{"compound": "WSn₇Ag₁₆Se₁₆S₈", "space_group": "#6", "method": "r²SCAN+rVV10", "average volume per atom [Å^3/atom]": 26}